DFT results

With r2SCAN+rVV10, we obtain for sodium gold antimonide (Na<sub>5</sub>AuSb<sub>2</sub>) [R-3m] a ΔH<sub>f</sub> of -0.52 eV per atom.
With HSE06, we obtain for VPdIr2Pt2 [C2/m] (1 + 1 superlattice) a ΔH<sub>f</sub> of -0.16 eV per atom.
Calculations on the Ta-Cr-Rh compound Ta<sub>2</sub>CrRh<sub>9</sub> [P-3m1] with BEEF-vdW yield a ΔH<sub>f</sub> of -0.41 eV per atom.
With r2SCAN, we obtain for the Cr-Pd compound CrPd<sub>2</sub> [Pnma] a ΔH<sub>f</sub> of -0.16 eV per atom.